Simulation summary

* hexagonal Ta₄GeC₂S (P6̄m2): DFT (r2SCAN) formation energy from the elements -0.67 eV atom⁻¹
* orthorhombic MgZn₂O₃ (Immm): WC formation energy from the elements -1.99 eV atom⁻¹
* GaAlAs (Ga fraction 0.255) (F4̄3m), random substitutional alloy: DFT (r2SCAN) formation energy from the elements -0.58 eV atom⁻¹
* AgRe2O8 (P-1): r2SCAN+rVV10 formation energy from the elements -1.40 eV atom⁻¹
* orthorhombic SrPdCu₂ (Pmmn): DFT (r2SCAN) formation energy from the elements -0.25 eV atom⁻¹
* monoclinic Mg₂TiGeO₆ (C2/m), SL with (m, n) = (1, 1): hybrid DFT (HSE06) formation energy from the elements -2.56 eV atom⁻¹
* tetragonal ZrNi₂P₂ (I4/mmm): DFT-PBEsol formation energy from the elements -0.97 eV atom⁻¹
* monoclinic P₄S₆ (tetraphosphorus hexasulfide) (P2₁/m): r2SCAN+rVV10 formation energy from the elements -0.20 eV atom⁻¹; vs measured: P2S3 (phase not stated): formation enthalpy -19.2 kcal/mol, or -0.167 eV/atom (relative to white phosphorus)
* monoclinic C₇H₄CdN₄O₃ (P2₁/c): r2SCAN+rVV10 formation energy from the elements -0.37 eV atom⁻¹
* rhombohedral SnSi₈C (R3m): DFT-PBEsol formation energy from the elements 0.28 eV atom⁻¹
* rhombohedral CaIn₂SnBr₆ (R3): r2SCAN+rVV10 formation energy from the elements -1.18 eV atom⁻¹
* trigonal MgZn₃Se₂Te₂ (P3m1): DFT-PBEsol formation energy from the elements -0.59 eV atom⁻¹